Calculated properties

Compound, Space group, Theory, Remark, Result
Mn3FeRu12, "Im-3m, no. 229", N12, another spin order may be lower, total magnetic moment 4.70 μB per formula unit
RbMo2O4, "C2/c, no. 15", DFT-r2SCAN, -, total magnetic moment 0.00 μB/formula unit
Li3Pd2Tl, "P4/mmm, no. 123", DFT-PBE, -, total magnetic moment 0.00 μB/formula unit
MnOF, I41/a, DFT-r2SCAN, -, magnetic moment 0.00 μB per formula unit
γ-MnS, "P63mc, no. 186", DFT-PBEsol, not the ground state, magnetic moment 4.89 μB/formula unit
Li2Sr3Rh7, "R-3m, no. 166", DFT-r2SCAN, the magnetic order is undecided, total magnetic moment 1.60 μB/formula unit
KInO, "C2/m, no. 12", r2SCAN+rVV10, -, magnetic moment 0.00 μB per formula unit
CrRuIrGa, "F-43m, no. 216", DFT-HSE06, not the ground state, magnetic moment per formula unit 2.04 μB
K8Li8Pb7SiF48, "P312, no. 149", PBE0, -, total magnetic moment per formula unit 0.00 μ_B
Heusler ScNi2Sn, "Fm-3m, no. 225", r2SCAN+rVV10, -, magnetic moment 0.00 μB per formula unit
MnSi2, "P6422, no. 181", DFT-PBEsol, another spin order may be lower, total spin moment 1.00 μB/formula unit
GdZn5, "P6/mmm, no. 191", PBEsol+SOC, another spin order may be lower, net magnetic moment 7.01 μB/formula unit
La7Ni8HfO16(O2)8, P1, r2SCAN+U, the magnetic order is undecided, net moment 9.00 μB/formula unit
V2Ti2O7, "Ima2, no. 46", PBE+U, another spin order may be lower, total magnetic moment 4.00 μB/formula unit
K2PaF7, "C2/c, no. 15", r2SCAN+rVV10, -, total spin moment 0.00 μB/formula unit
KAgMgTe2, I-4m2, r2SCAN+rVV10, -, magnetic moment per formula unit 0.00 μB
K2(NO2)I, "Cm, no. 8", DFT-r2SCAN, -, total spin moment per formula unit 0.00 μB
RbYSe4, "P4/nbm, no. 125", r2SCAN+rVV10, -, total magnetic moment per formula unit 0.00 μB
Sc2Mn3Rh, "R-3m, no. 166", DFT-r2SCAN, -, net magnetic moment 2.28 μB per formula unit
MgInGaTe4, I-4, r2SCAN+rVV10, -, net moment per formula unit 0.00 μB
ScNi4Sn, "F-43m, no. 216", DFT-PBEsol, -, total magnetic moment 0.00 μB/formula unit
In3BiSe, "P21/m, no. 11", r2SCAN+rVV10, -, magnetic moment 0.00 μB per formula unit
Rb3V3O8, "P-3m1, no. 164", DFT-r2SCAN, other calculations of this phase find no net moment, magnetic moment 1.99 μB/formula unit
Li3CaMnN3, "R-3, no. 148", DFT-r2SCAN, -, magnetic moment per formula unit 0.00 μB